| Formula | Space group | Method | Result |
|---|---|---|---|
| MnPd2Pt | No. 123 | LDA | unit-cell volume 55.56 Å³; number of formula units Z 1 |
| RhSn4 | No. 142 | r²SCAN | unit-cell volume (40 atoms) 928.8 Å³ |
| CdMgTe2 | No. 8 | r2SCAN+rVV10 | unit-cell volume 543.4 Å³; number of formula units Z 4; volume per atom 33.96 Å³ |
| BaCdO2 | No. 62 | r²SCAN | unit-cell volume (16 atoms) 270.7 Å³ |
| β-GeTe | - | revPBE | unit-cell volume (Z = 4) 229.5 Å³; volume per atom 28.69 Å³ |
| As2CrNb | No. 164 | r²SCAN | unit-cell volume 69.84 Å³; number of atoms in the cell 4; volume per atom 17.46 Å³ |
| LiO4V2 spinel | - | CHGNet 0.3.0 (machine-learned potential) | unit-cell volume 600.6 Å³; number of formula units Z 8 |
| CdS3Te3Zn5 | No. 156 | Stillinger-Weber (force field) | unit-cell volume 297.0 Å³; number of atoms in the cell 12 |